- IrBi3 in Im-3, No. 204: r²SCAN+rVV10 elastic constant (C11) 174 GPa, elastic constant (C12) 47.4 GPa, elastic constant (C44) 39.6 GPa
- Ni6Zn5Ga in P2/m: r2SCAN elastic constant (C46) 21.2 GPa
- Sc5TeSe4 in Immm, No. 71: r2SCAN elastic constant (C11) 136 GPa, elastic constant (C12) 25.0 GPa, elastic constant (C13) 86.5 GPa, elastic constant (C22) 194 GPa, elastic constant (C23) 26.4 GPa, elastic constant (C33) 137 GPa
- Ti3NSe in Cmcm: r2SCAN elastic constant (C11) 259 GPa, elastic constant (C12) 111 GPa, elastic constant (C13) 124 GPa, elastic constant (C22) 198 GPa, elastic constant (C23) 116 GPa, elastic constant (C33) 352 GPa
- La3MnO6 in Cmc2_1, No. 36: r²SCAN+U elastic constant (C11) 175 GPa, elastic constant (C12) 63.7 GPa, elastic constant (C13) 81.9 GPa, elastic constant (C22) 157 GPa, elastic constant (C23) 64.6 GPa, elastic constant (C33) 218 GPa
- CaHfRh in P4/nmm: r2SCAN elastic constant (C11) 101 GPa, elastic constant (C12) 70.7 GPa, elastic constant (C13) 49.1 GPa, elastic constant (C33) 63.1 GPa, elastic constant (C44) 15.3 GPa, elastic constant (C66) 38.2 GPa
- AuBiSb2 in C2/m, No. 12: r²SCAN+rVV10 elastic constant (C11) 161 GPa, elastic constant (C12) 37.1 GPa, elastic constant (C13) 37.3 GPa, elastic constant (C22) 86.7 GPa, elastic constant (C23) 63.1 GPa, elastic constant (C33) 75.4 GPa
- Heusler Fe2VGa: r2SCAN elastic constant (C11) 244 GPa, elastic constant (C12) 116 GPa, elastic constant (C44) 128 GPa
- SrLa4Y3Se8 in R-3m, No. 166: r²SCAN+rVV10 elastic constant (C11) 123 GPa, elastic constant (C12) 36.8 GPa, elastic constant (C13) 64.8 GPa, elastic constant (C33) 99.5 GPa, elastic constant (C44) 63.0 GPa, elastic constant (C14) -29.0 GPa
- Ba3In2P4 in Pnnm, No. 58: r²SCAN+rVV10 elastic constant (C11) 46.2 GPa, elastic constant (C12) 31.6 GPa, elastic constant (C13) 28.8 GPa, elastic constant (C22) 90.4 GPa, elastic constant (C23) 34.7 GPa, elastic constant (C33) 91.8 GPa
- ZrTa5C5 in C2/m, No. 12: r2SCAN elastic constant (C11) 552 GPa, elastic constant (C12) 125 GPa, elastic constant (C13) 189 GPa, elastic constant (C22) 595 GPa, elastic constant (C23) 122 GPa, elastic constant (C33) 554 GPa
- C10H8O6Zn in C2/c: r²SCAN+rVV10 elastic constant (C44) 7.4 GPa, elastic constant (C55) 17.0 GPa, elastic constant (C66) 5.1 GPa, elastic constant (C15) 1.9 GPa, elastic constant (C25) -5.7 GPa, elastic constant (C35) 4.6 GPa
- Sc2MgPt in P4/mmm, No. 123: r2SCAN elastic constant (C11) 141 GPa, elastic constant (C12) 71.7 GPa, elastic constant (C13) 58.0 GPa, elastic constant (C33) 76.1 GPa, elastic constant (C44) 53.3 GPa, elastic constant (C66) 50.7 GPa
- C14H9Cl2N in P-1: r²SCAN+rVV10 elastic constant (C24) 0.0 GPa, elastic constant (C25) -2.1 GPa, elastic constant (C26) 1.9 GPa, elastic constant (C34) 3.1 GPa, elastic constant (C35) 2.6 GPa, elastic constant (C36) 1.0 GPa
- SrAg2SiF8 in P2/m, No. 10: r2SCAN elastic constant (C46) -2.8 GPa
- LuRuGe in Pnma, No. 62: r2SCAN elastic constant (C44) 54.5 GPa, elastic constant (C55) 46.8 GPa, elastic constant (C66) 65.4 GPa
- ScHfZn4 in Pmmm, No. 47: r2SCAN elastic constant (C44) 80.9 GPa, elastic constant (C55) 68.4 GPa, elastic constant (C66) 68.7 GPa
- ErHg3 in P6_3/mmc, No. 194: r2SCAN elastic constant (C11) 90.2 GPa, elastic constant (C12) 67.0 GPa, elastic constant (C13) 54.4 GPa, elastic constant (C33) 120 GPa, elastic constant (C44) 20.7 GPa
- Cu-MOF-74 (C8H2Cu2O6): r²SCAN+rVV10 elastic constant (C11) 31.0 GPa, elastic constant (C12) 24.0 GPa, elastic constant (C13) 13.4 GPa, elastic constant (C33) 26.8 GPa, elastic constant (C44) 18.3 GPa, elastic constant (C14) 3.9 GPa
- Ba6PdPtAu2 in R3: r2SCAN elastic constant (C11) 34.4 GPa, elastic constant (C12) 17.6 GPa, elastic constant (C13) 18.1 GPa, elastic constant (C33) 36.4 GPa, elastic constant (C44) 11.9 GPa, elastic constant (C14) -0.7 GPa
- Ga2TeSe2 in Cc, No. 9: r²SCAN+rVV10 and r²SCAN elastic constant (C46) -1.4 GPa
- NbTeBr3 in P2/c, No. 13: r²SCAN+rVV10 elastic constant (C46) -0.8 GPa
- In2S3 in I41md: r²SCAN+rVV10 elastic constant (C11) 50.2 GPa, elastic constant (C12) 8.5 GPa, elastic constant (C13) 9.7 GPa, elastic constant (C33) 38.2 GPa, elastic constant (C44) 13.3 GPa, elastic constant (C66) 4.2 GPa
- B2 strontium sulfide: r2SCAN elastic constant (C11) 161 GPa, elastic constant (C12) 4.1 GPa, elastic constant (C44) 7.7 GPa